At the r²SCAN + spin-orbit coupling level, ordered Ga0.5Al0.5Sb (No. 160) (remark: The undoped crystal's own electrons and holes change the coefficient by 10 μV/K or more up to 10¹⁸ per cm³ at 600 K and up to 10¹⁹ at 900 K, and the second set's often at heavier doping and lower temperature too. Those values hang on the gap, and on giving electrons and holes the same relaxation time. r2SCAN usually makes a gap too narrow. HSE06 gives these bands a gap of 0.81 eV) shows an electrical conductivity per relaxation time σ/τ of the undoped material at 300 K of 5.1e-05 ×10¹⁸ per Ω m s, an electrical conductivity per relaxation time σ/τ of the undoped material at 600 K of 0.019 ×10¹⁸ per Ω m s and an electrical conductivity per relaxation time σ/τ of the undoped material at 900 K of 0.19 ×10¹⁸ per Ω m s.